Computed values

Calculations on LaO₄Rb₂Y (P2/m) with mBEEF yield a unit cell volume of 148.8 Å³ and a number of formula units Z of 1.
With PBE+U, we obtain for F₆NiZr (Fm3̄m) a unit cell volume (Z = 4) of 534.2 Å³.
Calculations on C₂Nb₄Pb (R3̄m) with GGA-PBEsol yield a unit cell volume (hexagonal axes) of 319.0 Å³, a number of formula units Z of 3 and a volume per atom of 15.19 Å³.
With SevenNet-0 (machine-learned potential), we obtain for YIn3O6 (R3) a unit cell volume (hexagonal axes, 30 atoms) of 411.8 Å³.
Calculations on Cu8CrSn3Se4S8 (Cm) with r2SCAN meta-GGA yield a unit cell volume of 980.2 Å³ and a number of formula units Z of 2.
Calculations on Fe₂Pd₆V (Fmmm) with r2SCAN meta-GGA yield a unit cell volume (36 atoms) of 513.4 Å³.
Calculations on Cr₅Ti₄V₃ (Amm2) with r2SCAN meta-GGA yield a unit cell volume (Z = 2) of 332.4 Å³.
Calculations on Ce₃O₁₆P₄ (P1̄) with r2SCAN+U yield a unit cell volume of 573.2 Å³ and a number of atoms in the cell of 46.
With HSEsol, we obtain for Cd₈Mg₃SrTe₁₂ (P1) a unit cell volume (24 atoms) of 836.9 Å³.
Calculations on orthorhombic IrV with r2SCAN meta-GGA yield a unit cell volume of 108.6 Å³, a number of formula units Z of 4 and a volume per atom of 13.57 Å³.
Calculations on HfO₈Si₂Zr (P2) with MACE-MPA-0+D3(BJ) (machine-learned potential) yield a unit cell volume of 135.2 Å³, a number of formula units Z of 1 and a volume per atom of 11.27 Å³.
With PET-OMat-S (machine-learned potential), we obtain for Al₂AuZr₂ (P4/mbm) a unit cell volume of 189.7 Å³, a number of formula units Z of 2 and a volume per atom of 18.97 Å³.
Calculations on HgMg₃Mn₂S₆ (P3m1) with r2SCAN meta-GGA (remark: not the ground state) yield a unit cell volume of 276.9 Å³, a number of atoms in the cell of 12 and a volume per atom of 23.07 Å³.
With r2SCAN meta-GGA, we obtain for Ba₂O₆TeZn (Fm3̄m) a unit cell volume (40 atoms) of 540.8 Å³ and a volume per atom of 13.52 Å³.
With GGA-PBE, we obtain for SnTi₂ (P6₃/mmc) a unit cell volume of 110.5 Å³, a number of formula units Z of 2 and a volume per atom of 18.41 Å³.
With r2SCAN meta-GGA, we obtain for Ge₂LaYZn₂ (P6₃/mmc) a unit cell volume (12 atoms) of 258.8 Å³.
Calculations on Ac₂C₂Te (C2/c) with r2SCAN meta-GGA yield a unit cell volume of 530.6 Å³ and a number of formula units Z of 4.
With GGA-PBE, we obtain for spinel ZnGa2O4 (Fd-3m) a unit cell volume of 604.0 Å³ and a number of formula units Z of 8.
With PBE+D3, we obtain for zinc blende SZn a unit cell volume (Z = 4) of 156.7 Å³.
Calculations on Ti2GaN (R3m) with r2SCAN meta-GGA yield a unit cell volume (hexagonal axes, Z = 3) of 154.9 Å³.
Calculations on Cu3Au-type CdPt₃ with AM05 yield a unit cell volume (4 atoms) of 62.61 Å³.
With MACE-MPA-0 (machine-learned potential), we obtain for Br₂Hf (Fm3̄m) a unit cell volume (Z = 4) of 289.7 Å³.
Calculations on C₅Si₃TiW (P3m1) with PET-OMat-S (machine-learned potential) yield a unit cell volume of 115.5 Å³ and a number of formula units Z of 1.
Calculations on Co₁₆Ge₇Ta₆ (Fm3̄m) with r2SCAN meta-GGA yield a unit cell volume of 1451 Å³ and a number of atoms in the cell of 116.